vdW-DF3-opt1 run on Zn2Si [Fm-3m] finished: elastic constant C44 = 27.36 GPa, Poisson's ratio (Hill average) = 0.377, longitudinal speed of sound in a polycrystal = 4.524 km/s, transverse speed of sound in a polycrystal = 2.012 km/s, elastic Debye temperature = 265.5 K
r2SCAN+rVV10 run on Rb3TlI4 [I4/mmm] finished: volume = 46.9 Å³/atom
DFT-r2SCAN run on Sc2Co2Ga [Immm] finished: electrons per atom (filled shells, Ga 4p) = 2.7, band centre from the Fermi level (filled shells, Ga 4p) = -2.83 eV
r2SCAN+U run on HfVO4 [I4_1md] finished: energy above hull = 84 meV/atom, density = 7.22 g/cm³, formation energy with spin-orbit coupling = -3.097 eV/atom